BaSrBiSbO₆ (P-1, no. 2) by r²SCAN shifted to the HSE06 gap -> refractive index at long wavelengths 2.13, electronic permittivity 4.53, refractive index at 589 nm 2.21, birefringence at long wavelengths 0.026, birefringence at 589 nm 0.030, Abbe number 19
Bi₂MnS₄ (Fd-3m, no. 227) by r²SCAN+rVV10 shifted to the HSE06 gap -> refractive index at long wavelengths 3.05, electronic permittivity 9.30, refractive index at 589 nm 3.46, onset of direct absorption at 1 per μm 2.65 eV, theoretical onset above band gap 0.43 eV, onset of direct absorption at 10 per μm 2.83 eV
CuPdBr₄ (C2/m, no. 12) by r²SCAN+rVV10 shifted to the HSE06 gap -> refractive index at long wavelengths 2.33, electronic permittivity 5.45, refractive index at 589 nm 2.97, birefringence at long wavelengths 0.783, birefringence at 589 nm 1.478, onset of direct absorption at 1 per μm 2.08 eV
MgGeBr₄ (R-3m, no. 166) by r²SCAN+rVV10 shifted to the HSE06 gap -> refractive index at long wavelengths 2.17, electronic permittivity 4.70, refractive index at 589 nm 2.27, birefringence at long wavelengths 0.048, birefringence at 589 nm 0.065, Abbe number 15
Cr(PO₄)F (P-1, no. 2) by r²SCAN+U shifted to the HSE06 gap -> refractive index at long wavelengths 2.36, electronic permittivity 5.59, refractive index at 589 nm 2.85, birefringence at long wavelengths 0.622, birefringence at 589 nm 1.221, onset of direct absorption at 1 per μm 1.53 eV
C₁₅H₁₇N₃O₂S (P-1, no. 2) by r²SCAN+rVV10 shifted to the HSE06 gap -> refractive index at long wavelengths 2.01, electronic permittivity 4.04, refractive index at 589 nm 2.51, birefringence at long wavelengths 0.799, birefringence at 589 nm 1.751, onset of direct absorption at 1 per μm 2.15 eV
K₂Cd₃F₈ (C2/m, no. 12) by r²SCAN shifted to the HSE06 gap -> refractive index at long wavelengths 1.44, electronic permittivity 2.06, refractive index at 589 nm 1.45, birefringence at long wavelengths 0.018, birefringence at 589 nm 0.019, Abbe number 71
Sr5Te4Se (I4/mmm) by r²SCAN+rVV10 shifted to the HSE06 gap -> refractive index at long wavelengths 2.30, electronic permittivity 5.31, refractive index at 589 nm 2.46, birefringence at long wavelengths 0.003, birefringence at 589 nm 0.006, onset of direct absorption at 1 per μm 3.10 eV
C9H11N3O4 (P21) by r²SCAN+rVV10 shifted to the HSE06 gap -> refractive index at long wavelengths 1.77, electronic permittivity 3.12, refractive index at 589 nm 1.82, birefringence at long wavelengths 0.438, birefringence at 589 nm 0.506, Abbe number 18
Sr₆Bi₂O₁₁ (P1, no. 1) by r²SCAN shifted to the HSE06 gap -> refractive index at long wavelengths 1.93, electronic permittivity 3.74, refractive index at 589 nm 2.00, birefringence at long wavelengths 0.024, birefringence at 589 nm 0.033, Abbe number 19
AgZn₂WO₆ (C2/m, no. 12) by r²SCAN shifted to the HSE06 gap -> refractive index at long wavelengths 2.42, electronic permittivity 5.86, birefringence at long wavelengths 0.453, birefringence at 589 nm 0.751, onset of direct absorption at 1 per μm 2.01 eV
Rb₂KUBr₆ (C2/m, no. 12) by r²SCAN+U shifted to the HSE06 gap -> refractive index at long wavelengths 1.69, electronic permittivity 2.86, refractive index at 589 nm 1.73, birefringence at long wavelengths 0.013, birefringence at 589 nm 0.019, Abbe number 18
Tl₂Ta₂(HP₅O₁₆)(PO₄)₂ (P2₁/m, no. 11) by r²SCAN shifted to the HSE06 gap -> refractive index at long wavelengths 1.74, electronic permittivity 3.02, refractive index at 589 nm 1.77, birefringence at long wavelengths 0.021, birefringence at 589 nm 0.024, Abbe number 33
CaTeO₄ (Pbcn, no. 60) by r²SCAN shifted to the HSE06 gap -> refractive index at long wavelengths 1.80, electronic permittivity 3.25, refractive index at 589 nm 1.83, birefringence at long wavelengths 0.056, birefringence at 589 nm 0.061, Abbe number 41
KBiHg₂F₈ (Pmmm, no. 47) by r²SCAN shifted to the HSE06 gap -> refractive index at long wavelengths 1.72, electronic permittivity 2.95, refractive index at 589 nm 1.75, birefringence at long wavelengths 0.025, birefringence at 589 nm 0.029, Abbe number 31
YAg2F6 (C2/m) by r²SCAN shifted to the HSE06 gap -> refractive index at long wavelengths 2.32, electronic permittivity 5.40, refractive index at 589 nm 1.37, birefringence at long wavelengths 1.625, birefringence at 589 nm 1.118, onset of direct absorption at 1 per μm 0.89 eV
Cu6Br5Cl (P3m1) by r²SCAN+rVV10 shifted to the HSE06 gap -> refractive index at long wavelengths 2.10, electronic permittivity 4.42, refractive index at 589 nm 2.18, birefringence at long wavelengths 0.057, birefringence at 589 nm 0.078, onset of direct absorption at 1 per μm 2.68 eV
Y₂Se₃ (Fddd, no. 70) by r²SCAN+rVV10 shifted to the HSE06 gap -> refractive index at long wavelengths 2.52, electronic permittivity 6.34, refractive index at 589 nm 2.75, birefringence at long wavelengths 0.010, birefringence at 589 nm 0.007, onset of direct absorption at 1 per μm 2.82 eV
OsBr₆F₂ (P2₁/c, no. 14) by r²SCAN+rVV10 shifted to the HSE06 gap -> refractive index at long wavelengths 2.50, electronic permittivity 6.27, refractive index at 589 nm 2.90, birefringence at long wavelengths 1.403, birefringence at 589 nm 1.777, onset of direct absorption at 1 per μm 1.93 eV
C₆H₆ONBr (P2₁, no. 4) by r²SCAN+rVV10 shifted to the HSE06 gap -> refractive index at long wavelengths 1.79, electronic permittivity 3.21, refractive index at 589 nm 1.83, birefringence at long wavelengths 0.389, birefringence at 589 nm 0.432, Abbe number 26
PuMnBe₂H₈ (P-31m, no. 162) by r²SCAN shifted to the HSE06 gap -> refractive index at long wavelengths 2.43, electronic permittivity 5.91, refractive index at 589 nm 2.55, birefringence at long wavelengths 0.165, birefringence at 589 nm 0.227, onset of direct absorption at 1 per μm 2.91 eV
NaBeVS3 (Cmcm) by r²SCAN shifted to the HSE06 gap -> refractive index at long wavelengths 2.52, electronic permittivity 6.33, refractive index at 589 nm 2.80, birefringence at long wavelengths 0.581, birefringence at 589 nm 1.147, onset of direct absorption at 1 per μm 1.81 eV
CaAg₂O₄ (Pbcm, no. 57) by r²SCAN shifted to the HSE06 gap -> refractive index at long wavelengths 2.63, electronic permittivity 6.91, refractive index at 589 nm 3.00, birefringence at long wavelengths 0.633, birefringence at 589 nm 0.890, onset of direct absorption at 1 per μm 2.43 eV
NaLi₂VBr₆ (R3, no. 146) by r²SCAN+U+rVV10 shifted to the HSE06 gap -> refractive index at long wavelengths 1.91, electronic permittivity 3.66, refractive index at 589 nm 2.00, birefringence at long wavelengths 0.009, birefringence at 589 nm 0.022, onset of direct absorption at 1 per μm 2.64 eV